DFT results

[r²SCAN] δ-AuSn (P63/mmc), Sn-site Pd, 25% Pd: DOS near EF (about ±0.4 eV) = 0.443 states/eV per atom